Within r²SCAN, β-NaN3 is found to have a calculated smallest valence-to-conduction band gap at the same k-point of 4.872 eV. Experiment gives UB2O6 (C2/c) a density of 5.1 g/cm³ (calculated from X-ray cell, X-ray diffraction). UB2O6 [No. 15] was studied in r²SCAN+U, where its volumetric mass density equals 5.01 g/cm^3 and its energy relative to competing phases equals -40 meV per atom. Experiment gives GdRu2 (P63/mmc) a saturation moment per atom of 2.1 μB (MgZn2 type, 0 K). C14 GdRu2 was studied in r²SCAN, where its maximum magnetic moment on an individual atom equals 7.18 μ_B, its Js equals 1.36 T and its modulus of the electron spin polarization P(EF) equals 7 %. W2CrB4 [No. 71] was studied in r²SCAN, where its current spin polarisation (positive for majority spin) equals 0.0 %, its smallest unscreened plasma frequency for any polarisation direction equals 2.81 eV, its ωp (maximum over directions) equals 4.31 eV, its average resistivity–mean free path product equals 14.9 10⁻¹⁶ Ω m², its ρ × λ (best axis) equals 10.5 10⁻¹⁶ Ω m² and its resistivity × electron MFP, worst axis equals 21.2 10⁻¹⁶ Ω m². Measurements on HfN (Fm-3m) find a formation enthalpy of -369.3 kJ/mol (298 K). HfN [P63/mmc] was studied in GGA-PBE, where its formation enthalpy equals -1.70 eV atom⁻¹. Within r²SCAN, PbIn2O4 [No. 227] is found to have a net magnetic moment μ of 0.00 μB/atom. Within r²SCAN, ZrZnAl [No. 74] is found to have a formation enthalpy of -0.52 eV atom⁻¹. Within r²SCAN, KCu2TaS4 [No. 3] is found to have an optical dielectric constant of 4.57.